* cubic Zn₃PtSc (Pm-3m): r2SCAN CIELAB lightness L* 76, CIELAB a* 1, color parameter b* 9, chroma in the CIE L*a*b* colour space 9
* hexagonal In₃Pt₂PdSc₃ (P-62m): r2SCAN CIELAB lightness L* 80, CIELAB a* 0.00, color parameter b* 9, chroma in the CIE L*a*b* colour space 9
* monoclinic Co₄BP₃ (Pm): r2SCAN CIELAB lightness L* 76, CIELAB a* -2, color parameter b* 5, chroma in the CIE L*a*b* colour space 5
* Ca5Pt3 (I4/mcm): r2SCAN CIELAB lightness L* 79, CIELAB a* 0.00, color parameter b* 20, chroma in the CIE L*a*b* colour space 20
* Zr6TaZn5 (Immm): r2SCAN CIELAB lightness L* 79, CIELAB a* -1, color parameter b* 0.00, chroma in the CIE L*a*b* colour space 1
* LaRh2Ge2 (I4/mmm): r2SCAN CIELAB lightness L* 72, CIELAB a* 5, color parameter b* -4, chroma in the CIE L*a*b* colour space 6
* orthorhombic AgBa₂Ge₃ (Fmmm): r2SCAN CIELAB lightness L* 72, CIELAB a* -2, color parameter b* 5, chroma in the CIE L*a*b* colour space 5
* RuRhGaSi (F-43m): r2SCAN CIELAB lightness L* 73, CIELAB a* 2, color parameter b* -4, chroma in the CIE L*a*b* colour space 4
* tetragonal AgPd₁₂Ti₃ (P4/mmm): r2SCAN CIELAB lightness L* 84, CIELAB a* 2, color parameter b* 1, chroma in the CIE L*a*b* colour space 3
* hexagonal SnSc₄SiC₂ (P-6m2): r2SCAN CIELAB lightness L* 79, CIELAB a* -2, color parameter b* 9, chroma in the CIE L*a*b* colour space 9
* LaMn2Ni3 (P6/mmm): r2SCAN CIELAB lightness L* 79, CIELAB a* 2, color parameter b* 3, chroma in the CIE L*a*b* colour space 4
* Zn16Al13 (I-43m): r2SCAN CIELAB lightness L* 95, CIELAB a* 0.00, color parameter b* 0.00, chroma in the CIE L*a*b* colour space 1
* orthorhombic NiPu (Cmcm): r2SCAN CIELAB lightness L* 81, color parameter b* -1, chroma in the CIE L*a*b* colour space 1
* CaGaSn2 (P4/mmm): r2SCAN CIELAB lightness L* 91, CIELAB a* -1, color parameter b* -1, chroma in the CIE L*a*b* colour space 1
* ErIrSn (P-62m): r2SCAN CIELAB lightness L* 71, CIELAB a* -1, color parameter b* -6, chroma in the CIE L*a*b* colour space 6
* Sc2MgRh4In (P4/mmm): r2SCAN CIELAB lightness L* 74, CIELAB a* 7, color parameter b* 6, chroma in the CIE L*a*b* colour space 9
* orthorhombic Sn₂AlGaSr₃ (Imm2): r2SCAN CIELAB lightness L* 73, CIELAB a* -2, color parameter b* -3, chroma in the CIE L*a*b* colour space 3
* monoclinic ZnZrHf₂ (P2/m): r2SCAN CIELAB lightness L* 79, CIELAB a* -1, color parameter b* -1, chroma in the CIE L*a*b* colour space 1
* monoclinic Cu₃NiY₃ (C2/m): r2SCAN CIELAB lightness L* 81, CIELAB a* 1, color parameter b* 6, chroma in the CIE L*a*b* colour space 6
* tetragonal CdDy₂Ge₂ (P4/mbm): r2SCAN CIELAB lightness L* 76, CIELAB a* -2, color parameter b* 0.00, chroma in the CIE L*a*b* colour space 2
* orthorhombic RuYGe (Pnma): r2SCAN CIELAB lightness L* 73, CIELAB a* 2, color parameter b* 0.00, chroma in the CIE L*a*b* colour space 2
* hcp nickel (P6₃/mmc): r2SCAN CIELAB lightness L* 87, CIELAB a* 0.00, color parameter b* 3, chroma in the CIE L*a*b* colour space 3
* rhombohedral GaCu₆PtBa₂ (R-3m): r2SCAN CIELAB lightness L* 79, CIELAB a* 0.00, color parameter b* 5, chroma in the CIE L*a*b* colour space 5
* orthorhombic Hf₃P₂ (Pnma): r2SCAN CIELAB lightness L* 76, CIELAB a* -1, color parameter b* 7, chroma in the CIE L*a*b* colour space 7
* MgHf2Ir3 (P4/mmm): r2SCAN CIELAB lightness L* 77, CIELAB a* 5, color parameter b* 8, chroma in the CIE L*a*b* colour space 9
* SrCa5Cd4 (P4/mmm): r2SCAN CIELAB lightness L* 79, CIELAB a* 3, color parameter b* 4, chroma in the CIE L*a*b* colour space 5
* ZrMo3B2C2 (Amm2): r2SCAN CIELAB lightness L* 78, CIELAB a* -3, color parameter b* 3, chroma in the CIE L*a*b* colour space 4
* triclinic Al₄Ga₂Ag₃ (P-1): r2SCAN CIELAB lightness L* 91, CIELAB a* 1, color parameter b* 1, chroma in the CIE L*a*b* colour space 1
* monoclinic Zn₁₁NiZr (C2/m): r2SCAN CIELAB lightness L* 78, CIELAB a* 1, color parameter b* 0.00, chroma in the CIE L*a*b* colour space 1
* InGa5Sn4 (P4/mmm): r2SCAN CIELAB lightness L* 95, CIELAB a* 0.00, color parameter b* -1, chroma in the CIE L*a*b* colour space 1
* orthorhombic CuBaSb₂ (Cmcm): r2SCAN+rVV10 CIELAB lightness L* 70, CIELAB a* 4, color parameter b* -1, chroma in the CIE L*a*b* colour space 4
* monoclinic Cu₅Mg (C2/m): r2SCAN CIELAB lightness L* 87, CIELAB a* 4, color parameter b* 16, chroma in the CIE L*a*b* colour space 17